{"formula": "orthorhombic ordered Ta0.5Nb0.5N", "sg": "No. 44", "xc": "GGA-PBE", "lowest Γ-point phonon frequency excluding acoustic modes (imaginary reported as negative) [cm⁻¹]": 188.3}
{"formula": "trigonal ordered In0.5Ga0.5Se", "sg": "No. 164", "case": "Fe_Ga, doped with 25% iron and biaxially strained by -1.2% in the (0001) plane", "xc": "vdW-DF-cx", "remark": "doubtful: the moment doesn't fit the electron count, so bands are partly filled on this k-mesh", "computed occupied-unoccupied gap [eV]": 0.000}
{"formula": "triclinic CaCdP8", "sg": "No. 1", "xc": "r²SCAN", "density [g cm⁻³]": 3.02, "decomposition energy ΔE_d (compound minus competing phases) [meV atom⁻¹]": 12, "cohesive energy [eV per atom]": 3.39}
{"formula": "orthorhombic ordered Ba0.5Sr0.5ZrO3", "sg": "No. 44", "case": "compare: mixture", "xc": "GGA-PBE", "DFT-PBE atomic volume [Å³ per atom]": 14.63, "formation energy (DFT-PBE) [eV per atom]": -3.274}